First-principles data

With DFT (r2SCAN), we obtain for CaPtTeO6 in P312 (T/K = 600) a median speed (heat carriers along the worst direction) of 1.6 km/s and a median lifetime (heat carriers along the worst direction) of 8.1 ps. Calculations on Ba3Ga2N4 in Pnna (T/K = 300) with DFT (r2SCAN) yield a median speed (heat carriers along the worst direction) of 1.5 km/s and a median lifetime (heat carriers along the worst direction) of 9.5 ps. Calculations on CrCl2 (chromous chloride) in Pnnm (T/K = 300) with r²SCAN+U yield a median speed (heat carriers along the best direction) of 2.6 km/s and a median lifetime (heat carriers along the best direction) of 2.2 ps. Calculations on MnTeSe4 in C2/m (T/K = 600) with r²SCAN+rVV10 yield a median speed (heat carriers along the worst direction) of 0.88 km/s and a median lifetime (heat carriers along the worst direction) of 16 ps. Calculations on RhSb3S8 in R-3m (at 300 K) with r²SCAN+rVV10 yield a median speed (heat carriers along the worst direction) of 1.4 km/s and a median lifetime (heat carriers along the worst direction) of 65 ps. Calculations on ScOBr (scandium oxybromide) in Pmmn (T/K = 300) with r²SCAN+rVV10 yield a median speed (heat carriers along the best direction) of 2.8 km/s and a median lifetime (heat carriers along the best direction) of 2.4 ps. Calculations on La2Cl5 in P2_1/m (T/K = 300) with r²SCAN+rVV10 yield a median speed (heat carriers along the worst direction) of 1.2 km/s and a median lifetime (heat carriers along the worst direction) of 16 ps. Calculations on LaInS3 in P2_1/m (T/K = 300) with r²SCAN+rVV10 yield a median speed (heat carriers along the best direction) of 2.1 km/s and a median lifetime (heat carriers along the best direction) of 16 ps. With r²SCAN+rVV10, we obtain for 3R-zirconium dichloride (T/K = 600) a median speed (heat carriers along the best direction) of 2.8 km/s and a median lifetime (heat carriers along the best direction) of 8.2 ps. With r²SCAN+rVV10, we obtain for PdSe2 (palladium diselenide) in P2_1/c (T/K = 600) a median speed (heat carriers along the worst direction) of 1.1 km/s and a median lifetime (heat carriers along the worst direction) of 21 ps. Calculations on MnNbO4 in C2/m (T/K = 600) with r²SCAN+U yield a median speed (heat carriers along the best direction) of 2.7 km/s and a median lifetime (heat carriers along the best direction) of 2.9 ps. With DFT (r2SCAN), we obtain for SrPtWO6 in P312 (T/K = 300) a median speed (heat carriers along the best direction) of 1.9 km/s and a median lifetime (heat carriers along the best direction) of 9.1 ps.